Na3Tl3HgBr8 (R-3m) by r2SCAN+rVV10 => EFG tensor eigenvalue Vzz for Na 0.158 ×10²¹ V/m², asymmetry parameter η of the Na EFG tensor 0.19, Na quadrupolar coupling magnitude 0.398 MHz, highest nuclear quadrupole resonance frequency of sodium 0.200 MHz, EFG tensor eigenvalue Vzz for Tl -6.59 ×10²¹ V/m²
BaZnPb (P63/mmc) by r2SCAN + spin-orbit coupling (remark: The undoped crystal's own electrons and holes change the coefficient by 10 μV/K or more up to 10²⁰ per cm³ at 300 K, up to 10²⁰ at 600 K and up to 10²¹ at 900 K, and the second set's often at heavier doping and lower temperature too. Those values, of which some even have their sign reversed, hang on the overlap, and on giving electrons and holes the same relaxation time. r2SCAN can close a real gap) => intrinsic thermopower at 300 K with a scattering rate proportional to the density of states 13 uV/K, intrinsic thermopower at 600 K with a scattering rate proportional to the density of states 28 uV/K, intrinsic thermopower at 900 K with a scattering rate proportional to the density of states 28 uV/K
ν-DyBO3 (P-1) by r2SCAN => shear modulus G 60.6 GPa, Young's modulus 154 GPa, transverse contraction ratio 0.27, mass density 6.66 g/cm³, bulk modulus of elasticity 82.4 GPa, universal anisotropy index A^U 3.3; vs observed: density = 7.113 g/cm³ (χ-DyBO3 (triclinic), polymorph made under high pressure)
Ti4CuAlN2 (P-6m2) by r2SCAN => mass density 5.06 g/cm³
Ni2RhSb (I-4m2) by r2SCAN => mean atomic volume 13.5 Å3/atom
Mg2Cd3S5 (Imm2) by r2SCAN => mean atomic volume 24.3 Å3/atom
NiFeSe4 (P21/c) by r2SCAN => conduction-band density-of-states effective mass 0.53 m₀, effective density of states in the conduction band at 300 K 9.7e+18 per cm³, gap to the next-higher conduction band in the same spin channel 0.38 eV, hole effective mass 1.9 m₀, mdh* 5.4 m₀, VB effective density of states at 300 K 3.2e+20 per cm³
crystalline Ru3Nb on an a-Al2O3 substrate, with 7 O/nm² at the interface by r2SCAN (remark: a learned potential made the glass) => electrode work function (WF) after interface cleavage 5.315 eV, work of adhesion Wad for rigid separation 1.961 J/m2